pyrite-type RhSe₂; r2SCAN meta-GGA; unit-cell volume (Z = 4) 221.4 Å³
N2IO6Br [P1]; rev-vdW-DF2; volume of the conventional unit cell 178.6 Å³; number of atoms in the cell 10; volume per atom 17.86 Å³
CuAlSiSe₄ [I4̄, tetragonal]; DFT (PBE); unit cell volume 326.1 Å³; number of formula units Z 2
AsGaO₂S [P4mm, tetragonal]; MS1; unit cell volume (Z = 1) 71.91 Å³
MgZnSe₂ [R3m, rhombohedral]; DFT (PBEsol); unit cell volume (hexagonal axes) 290.4 Å³; number of atoms in the cell 12
Cd₂NbVO₇ [Ima2, orthorhombic]; PBE+U; cell volume V 557.9 Å³; number of formula units Z 4; volume per atom 12.68 Å³
Zr3Si3N8 [P-6]; DFT (PBEsol); unit cell volume (Z = 1) 189.1 Å³; volume per atom 13.51 Å³
YZrNbB₆ [P6mm, hexagonal]; r2SCAN meta-GGA; volume of the unit cell 93.51 Å³; number of atoms in the cell 9
Mg₂InH₂ [I4/mmm, tetragonal]; DFT (PBEsol); volume of the unit cell (Z = 2) 141.3 Å³
rocksalt AgCl [Fm3̄m, cubic]; r2SCAN meta-GGA; unit-cell volume 170.6 Å³; number of formula units Z 4
Ge₂SiC [P4̄m2, tetragonal]; r2SCAN meta-GGA; unit cell volume 65.60 Å³; number of atoms in the cell 4; volume per atom 16.40 Å³
Fe32O35 [P1]; r2SCAN+U; volume of the unit cell (67 atoms) 702.8 Å³
GeSb₂Se₂Te₂ [I4̄m2, tetragonal]; AM05; unit cell volume (14 atoms) 401.5 Å³
Hf₃ZrO₈ [P4̄2m, tetragonal]; DFT (PBEsol); unit cell volume 130.4 Å³; number of atoms in the cell 12
Sc₂BiAlO₆ [P6̄m2, hexagonal]; DFT (PBEsol); volume of the unit cell (10 atoms) 127.8 Å³
Mg₄Zr₇N₁₁ [C2/m, monoclinic]; r2SCAN+rVV10; volume of the conventional unit cell (44 atoms) 506.0 Å³